Computed values

[r2SCAN] skutterudite EuRu4Sb12: cell volume V = 815.0 Å³, number of atoms in the cell = 34
[r2SCAN] Cu1 Ir1 Pt1 Ru1 (P3m1, no. 156): cell volume V (4 atoms) = 55.43 Å³
[optB86b-vdW] Ag2 Cu3 Pt1 (P2/m, no. 10): cell volume V (Z = 1) = 84.67 Å³, volume per atom = 14.11 Å³
[PET-OMat-S (machine-learned potential)] Al3 As2 Sb1 (I-4m2, no. 119): cell volume V = 308.0 Å³, number of atoms in the cell = 12
[r2SCAN] Al1 Ga2 In2 Sb5 (C2221, no. 20): cell volume V = 1257 Å³, number of formula units Z = 4, volume per atom = 31.42 Å³
[SevenNet-0 (machine-learned potential)] O4 Sn1 Zr1 (C2, no. 5): cell volume V = 638.0 Å³, number of atoms in the cell = 24
[PET-OMat-S (machine-learned potential)] C1 Mo1 V1 (P3m1, no. 156): cell volume V = 35.31 Å³, number of formula units Z = 1
[rVV10] Ga1 In1 S1 Te1 (P-3m1, no. 164): cell volume V = 234.3 Å³, number of formula units Z = 2
[SCAN] B2 TiPd: cell volume V (2 atoms) = 31.15 Å³
[PET-OMAD-S (machine-learned potential)] Al5 Ga1 N6 (P4/mmm, no. 123): cell volume V = 101.8 Å³, number of atoms in the cell = 12, volume per atom = 8.487 Å³
[MACE-MPA-0 (machine-learned potential)] Pt1 V7 (I4/mmm, no. 139): cell volume V = 216.9 Å³, number of atoms in the cell = 16
[r2SCAN] Hg5 Se1 Te4 (R3m, no. 160): cell volume V (hexagonal axes) = 1032 Å³, number of formula units Z = 3
[PET-OMat-S (machine-learned potential)] RbBeCl3 (Cmc21): cell volume V = 587.3 Å³, number of formula units Z = 4
[SevenNet-0 (machine-learned potential)] Al1 In2 Zr3 (P4/mmm, no. 123): cell volume V (6 atoms) = 128.3 Å³, volume per atom = 21.39 Å³
[r2SCAN] Na3ScF6 (sodium hexafluoroscandate) (Fm-3m, no. 225): cell volume V = 568.8 Å³, number of atoms in the cell = 40, volume per atom = 14.22 Å³
[PBE] Mo1 N2 V1 (R-3m, no. 166) (remark: doubtful): cell volume V (hexagonal axes) = 113.2 Å³, number of formula units Z = 3
[rSCAN] TlCl (Pm-3m): cell volume V = 56.17 Å³, number of formula units Z = 1, volume per atom = 28.09 Å³
[PBEsol] Fe4 Ni1 (Fmmm, no. 69): cell volume V = 216.6 Å³, number of formula units Z = 4
[r2SCAN] Ca1 Mn4 Si4 Zr1 (P4/mmm, no. 123): cell volume V = 153.0 Å³, number of formula units Z = 1, volume per atom = 15.30 Å³
[r2SCAN+rVV10] Cd6 S4 Se4 Sn1 (P-42m, no. 111): cell volume V (15 atoms) = 400.9 Å³
[r2SCAN] O5 Ru2 Zn1 (Cc, no. 9): cell volume V = 342.7 Å³, number of formula units Z = 4
[r2SCAN] Ge7 Rh3 (Im-3m, no. 229): cell volume V = 654.0 Å³, number of formula units Z = 4, volume per atom = 16.35 Å³
[r2SCAN] Cd1 K1 O4 P1 (Cmcm, no. 63): cell volume V (Z = 4) = 375.2 Å³, volume per atom = 13.40 Å³
[r2SCAN] Na3VO4 (trisodium orthovanadate) (P-43m, no. 215): cell volume V (Z = 1) = 117.2 Å³